Calculated properties

Calculations on Ge5SSe3Te [R3m] with DFT (LDA) yield a unit cell volume (hexagonal axes) of 654.1 Å³, a number of atoms in the cell of 30 and a volume per atom of 21.80 Å³.
With DFT-HSE06, we obtain for MoTc3AlB4 [Pmm2, #25] a unit-cell volume of 91.62 Å³, a number of formula units Z of 1 and a volume per atom of 10.18 Å³.
Calculations on CsPdPb [P4/nmm, #129] with DFT-r2SCAN yield a cell volume (6 atoms) of 217.2 Å³ and a volume per atom of 36.20 Å³.
Calculations on TiRh6Ga [P4/mmm] with DFT-r2SCAN yield a conventional cell volume of 111.3 Å³, a number of atoms in the cell of 8 and a volume per atom of 13.91 Å³.
With DFT-r2SCAN, we obtain for PtTh4Te4 [P4/mcc, #124] a cell volume (Z = 2) of 598.7 Å³ and a volume per atom of 33.26 Å³.
With DFT-HSE06, we obtain for TaWHf2C4 [C2/m, #12] a cell volume (Z = 2) of 182.5 Å³ and a volume per atom of 11.40 Å³.
Calculations on LaNiSi3 [I4mm, #107] with DFT-r2SCAN yield a unit cell volume of 169.5 Å³ and a number of formula units Z of 2.
Calculations on half-Heusler ZrRhSb with PET-OMat-S+D3(BJ) (machine-learned potential) yield a unit-cell volume of 244.3 Å³ and a number of formula units Z of 4.